formula & space group & case & method & remark & cleavage energy [J/m2] \\
\hline
silicon carbide & P-6m2 & sheet, 1-layer & DFT-LDA & - & 0.29 \\
ordered Zr$_{0.5}$Ti$_{0.5}$Se$_{2}$ & P2/m & sheet, 3 layers thick & PBE+D2 & doubtful: it includes the strain energy of another functional's geometry & 0.28 \\
BiInSe$_{3}$ & R3m & sheet, 3 layers thick & PBE+D3(BJ) & - & 0.41 \\
Sb$_{6}$STe$_{8}$ & C2/m & sheet, 2 layers thick & PET-OMat-S+D3(BJ) (machine-learned potential) & - & 0.39 \\
ZrSnSSe$_{3}$ & Cm & sheet, 1-layer & DFT-LDA & - & 0.21 \\
In₆TeSSe₄ & #8 & two-dimensional structure, 2 layers thick & PBE+D3(BJ) & - & 0.31 \\
ordered Sn$_{0.5}$Ge$_{0.5}$Se$_{0.75}$Te$_{0.25}$ & Pm & sheet, 2 layers thick & rev-vdW-DF2 & - & 0.50 \\
Tl2O & R-3m & sheet, 2 layers & PET-OMat-S+D3(BJ) (machine-learned potential) & - & 0.40 \\
ThTe$_{2}$I$_{2}$ & C2/m & sheet, 1-layer & rVV10 & - & 0.29 \\
PbSnSe2Te & R3m & sheet, 3 layers & r2SCAN+rVV10 & - & 0.39 \\
ordered NbS$_{1.5}$Te$_{0.5}$ & Pmn2$_{1}$ & sheet, 2 layers thick & PBE+D3(BJ) & - & 0.58 \\
Ge$_{2}$Si & I4/mmm & sheet, 2 layers thick & rev-vdW-DF2 & - & 0.79 \\